Simulation summary

PET-MAD, harmonic, at constant volume, on a structure that the potential relaxed and DFT didn't run on HfSi3 [Pmma] finished: constant-volume heat capacity C_V at 298 K (MLIP, harmonic approximation) = 86.0 J/(mol K)
PET-OMat, harmonic, at constant volume, on a structure that the potential relaxed and DFT didn't run on monoclinic BaRh2SiS6 [C2, no. 5] finished: constant-volume heat capacity C_V at 298 K (MLIP, harmonic approximation) = 220 J/(mol K)
PET-MAD, harmonic, at constant volume, on a structure that the potential relaxed and DFT didn't run on triclinic Sr3LaWN5 [P-1, no. 2] finished: constant-volume heat capacity C_V at 298 K (MLIP, harmonic approximation) = 205 J/(mol K)
PET-OMat, harmonic, at constant volume, on a structure that the potential relaxed and DFT didn't run on monoclinic SrCa2In2N4 [P21/m, no. 11] finished: constant-volume heat capacity C_V at 298 K (MLIP, harmonic approximation) = 192.6 J/(mol K)
a learned potential, harmonic, at constant volume, on a structure that the potential relaxed and DFT didn't run on tetragonal TiSnO4 [I41md, no. 109], element: Ti finished: constant-volume heat capacity C_V at 298 K (MLIP, harmonic approximation) = 109.8 J/(mol K)
PET-MAD, harmonic, at constant volume, on a structure that the potential relaxed and DFT didn't run on monoclinic Al2Ge3N4 [P21, no. 4] finished: constant-volume heat capacity C_V at 298 K (MLIP, harmonic approximation) = 155.7 J/(mol K)
a learned potential, harmonic, at constant volume, on a structure that the potential relaxed and DFT didn't run on CsClO4 [P2/c] finished: constant-volume heat capacity C_V at 298 K (MLIP, harmonic approximation) = 102.0 J/(mol K) [experiment: CsClO4 (Pnma): heat capacity = 108.3 J/(mol K) (298 K)]
a learned potential, harmonic, at constant volume, without any electrons' part, on a structure that the potential relaxed and DFT didn't run on monoclinic RbKFe2Si2O8 [P21, no. 4] finished: constant-volume heat capacity C_V at 298 K (MLIP, harmonic approximation) = 249 J/(mol K)